Simulation summary

| Compound | Space group | System | Theory | Remark | Result | experiment |
|---|---|---|---|---|---|---|
| film of hexagonal MoTe2(0001) on monoclinic Cu2SiS3(010) | - | - | r²SCAN+rVV10 | - | ideal work of separation (W_sep) 0.247 J/m²; d_min (film–substrate) 3.55 Å; interface dipole 0.0119 eV | - |
| Mg2ZnGa2 | Amm2, No. 38 | - | DFT (r2SCAN) | - | bare intraband plasma frequency ħω_p 8.47 eV; minimum unscreened ħω_p over polarizations 7.54 eV; lowest-energy plasmon 12.99 eV; localized surface plasmon resonance quality factor −ε_1/ε_2 at 633 nm 0.71; α_s (opaque sample) 19 %; daylight transmittance of a 10 nm film 12 % | - |
| iron distannide | I4/mcm, No. 140 | - | DFT (r2SCAN) | - | average vacancy-set energy 1.13 eV | - |
| MgNi2As2 | C2/m, No. 12 | - | DFT (r2SCAN) | - | magnesium electric field gradient (V_zz) -1.57 ×10²¹ V/m²; quadrupole asymmetry parameter for magnesium 0.50; Mg quadrupolar coupling constant C_Q (absolute value) 7.56 MHz; position of the highest-frequency peak in the magnesium NQR spectrum 2.17 MHz; nickel electric field gradient (V_zz) -1.59 ×10²¹ V/m²; quadrupole asymmetry parameter for nickel 0.78 | - |
| Ta3WRu2 | P4/mmm, No. 123 | - | DFT (r2SCAN) | - | bare intraband plasma frequency ħω_p 4.07 eV; minimum unscreened ħω_p over polarizations 3.15 eV; lowest-energy plasmon 15.81 eV; α_s (opaque sample) 41 %; daylight transmittance of a 10 nm film 13 %; width of the photon-energy range with hyperbolic dispersion 0.00 eV | - |
| NiPdAu | Cmcm, No. 63 | - | DFT (r2SCAN) | - | volume magnetization μ_0M 0.26 T; electron spin polarisation at ε_F -41 % | - |
| Bi2SiO4(SO4) | I-4, No. 82 | - | r²SCAN+rVV10 | - | net magnetic moment μ 0.0 Bohr magnetons per atom | - |
| Ag25Bi3O18 | P-3, No. 147 | - | DFT (r2SCAN) | - | CBM effective mass 0.66 m0 | - |
| DyPt2Si2 | I4/mmm, No. 139 | - | DFT (r2SCAN) | elastically unstable | single-crystal elastic constant C11 224 GPa; single-crystal elastic constant C12 77.1 GPa; single-crystal elastic constant C13 151 GPa; single-crystal elastic constant C33 269 GPa; single-crystal elastic constant C44 73.4 GPa; single-crystal elastic constant C66 -14.3 GPa | - |
| La2Al3Ge4(001) | Cmce, No. 64 | terminated by a half-occupied layer of Al, with Ge beneath | DFT (r2SCAN) | - | workfunction 3.8 eV | - |
| 57R-carborundum(01-12) | - | terminated by C (out of Si4C4), with SiC (out of Si3C3), a half-occupied layer of Si4C4, a half-occupied layer of Si4C4, Si4C4, Si3C3 (out of Si4C4) and Si3C3 beneath and, on the other side, terminated by SiC (out of Si4C4), with a half-occupied layer of Si4C4, a half-occupied layer of Si4C4, Si2C2 (out of Si3C3), Si4C3 (out of Si4C4) and Si4C4 beneath | DFT (r2SCAN) | - | average surface energy 3.87 J/m²; mean tensile surface stress averaged over in-plane directions -0.3 N/m | SiC (hexagonal, P63mc): mean surface energy = 3 J/m² |
| C6H6AgNO4 | P2_1/c, No. 14 | - | r²SCAN+rVV10 | - | E_above_hull 301 meV atom⁻¹; cohesion energy 4.81 eV per atom; D_calc 2.58 g/cm³ | - |
| CaLaFeTaO6 | Pc | - | r²SCAN+U | - | RMS atomic displacement (O, a axis, 298 K) 0.086 Å; rms vibrational amplitude of O in the b direction at 298 K 0.088 Å; root-mean-square displacement of oxygen along the c axis at 298 K 0.088 Å | - |
| Nb3VO8 | Cm, No. 8 | - | r²SCAN+U | - | single-crystal elastic constant C46 -0.1 GPa | - |
| bixbyite diindium trioxide | Ia-3, No. 206 | complex of a Mg-on-In substitution and a Si-on-In substitution | DFT (r2SCAN) | the host may rearrange around Mg_In–Si_In(+2) | trap level E_t − E_v (2+/+) -0.10 eV | - |
| Pd0.254Ir0.746 | Fm-3m, No. 225 | random substitutional alloy | DFT (r2SCAN) | - | E_mix 86.8 meV atom⁻¹; Ω (regular solution model) 0.458 eV per shared site; net spin magnetization 0.00 Bohr magnetons per atom; D_calc 19.73 g/cm³; deviation from Vegard's law, (V − V_Vegard)/V_Vegard -0.4 % | - |
| ordered W0.5Mo0.5Se2 | P-6m2, No. 187 | - | r²SCAN+rVV10 | - | tungsten electric field gradient (V_zz) -17.5 ×10²¹ V/m²; quadrupole asymmetry parameter for tungsten 0.00; molybdenum electric field gradient (V_zz) -6.92 ×10²¹ V/m²; quadrupole asymmetry parameter for molybdenum 0.00; Mo quadrupolar coupling constant C_Q (absolute value) 3.68 MHz; position of the highest-frequency peak in the molybdenum NQR spectrum 1.11 MHz | - |
| Nb10Si6C | P-31m | (0001) surface, ending in 2 Nb over Nb3Si3 and, on the other side, ending in Nb3Si3 over Nb2C | DFT (r2SCAN) | - | average surface energy 2.19 J/m²; mean tensile surface stress averaged over in-plane directions 1.7 N/m | - |
| TiW2Ru5B2 | P4/mbm, No. 127 | - | DFT (r2SCAN) | - | titanium electric field gradient (V_zz) -2.73 ×10²¹ V/m²; quadrupole asymmetry parameter for titanium 0.00; Ti quadrupolar coupling constant C_Q (absolute value) 16.3 MHz; position of the highest-frequency peak in the titanium NQR spectrum 3.50 MHz; tungsten electric field gradient (V_zz) -22.4 ×10²¹ V/m²; quadrupole asymmetry parameter for tungsten 0.46 | - |
| YGaI | P-3m1, No. 164 | - | r²SCAN with spin–orbit coupling | The undoped crystal's own electrons and holes change the coefficient by 10 μV/K or more up to 10²¹ per cm³ at 300 K, up to 10²¹ at 600 K and up to 10²¹ at 900 K, and the second set's often at heavier doping and lower temperature too. Those values, of which some even have their sign reversed, hang on the overlap, and on giving electrons and holes the same relaxation time. r2SCAN can close a real gap. HSE06 gives these bands no gap | intrinsic electrical conductivity in the a direction divided by the relaxation time at 300 K 43 ×10¹⁸ per Ω m s; intrinsic electrical conductivity in the a direction divided by the relaxation time at 600 K 48 ×10¹⁸ per Ω m s; intrinsic electrical conductivity in the a direction divided by the relaxation time at 900 K 54 ×10¹⁸ per Ω m s; undoped conductivity σ along lattice vector c divided by scattering time τ at 300 K 10 ×10¹⁸ per Ω m s; undoped conductivity σ along lattice vector c divided by scattering time τ at 600 K 8.3 ×10¹⁸ per Ω m s; undoped conductivity σ along lattice vector c divided by scattering time τ at 900 K 6.8 ×10¹⁸ per Ω m s | - |
| RuIr2(10-10) | P-3m1, No. 164 | terminated by a half-occupied layer of Ru, with Ir beneath | DFT (r2SCAN) | - | workfunction 5.0 eV | - |
| MgRhIrO6 | P-31c | - | DFT (r2SCAN) | - | Ir–O nearest-neighbor distance 1.93 Å; Rh–O nearest-neighbor distance 1.99 Å; Mg–O nearest-neighbor distance 2.01 Å | - |
| La4SiO2 | Cmcm, No. 63 | - | DFT (r2SCAN) | - | E_above_hull 59 meV atom⁻¹; cohesion energy 5.68 eV per atom; D_calc 6.43 g/cm³ | - |
| Ca4N2ClI | R-3m | - | DFT (r2SCAN) | without LO-TO splitting | highest phonon wavenumber at q = 0 (without LO–TO splitting) 492 cm-1 | - |
| Sc3Ni6Zn2 | Im-3m | - | DFT (r2SCAN) | - | Ni quadrupolar coupling constant C_Q (absolute value) 15.1 MHz; position of the highest-frequency peak in the nickel NQR spectrum 8.22 MHz; zinc electric field gradient (V_zz) 6.78 ×10²¹ V/m²; quadrupole asymmetry parameter for zinc 0.00; Zn quadrupolar coupling constant C_Q (absolute value) 20.0 MHz; position of the highest-frequency peak in the zinc NQR spectrum 6.00 MHz | - |
| MgTiAuCu | F-43m, No. 216 | lattice fixed to that of MgTiAuAg | hybrid DFT (HSE06) | - | near-Fermi-level density of states (DOS, window half-width ≈ 0.2 eV) 0.433 states/eV per atom; average electron speed at the Fermi level 4.953 10⁵ m/s | - |
| Ca2In | Cmcm, No. 63 | - | DFT (PBEsol) | - | ΔE relative to P-62m 67.83 meV atom⁻¹ | - |
| Cs3SrGe2Cl9 | P-3m1 | - | r²SCAN+rVV10 | - | hole eff. mass (ab plane) 0.50 m0; m*_h,∥c 0.58 m0 | - |
| V6Mo5Ir | Immm | - | PBEsol+DMFT at 600 K with a fixed double counting | - | minimum of the magnetic-ion character at the VBM and at the CBM (DMFT, 0 if gapless or if the gap is set by a wide band) 0.00 % | - |
| SrCaMgAsBi | Cmc21 | - | vdW-DF3-opt2 | - | CBM effective mass 0.11 m0 | - |
| Ni2As | Fm-3m | - | DFT (PBEsol) | - | lowest ω_opt(Γ) (< 0 if imaginary) 206.0 cm-1 | - |
| Ti3FeB7 | Cmcm, No. 63 | - | DFT (r2SCAN) | - | resistivity × MFP, worst axis 23.9 ×10⁻¹⁶ Ω m² | - |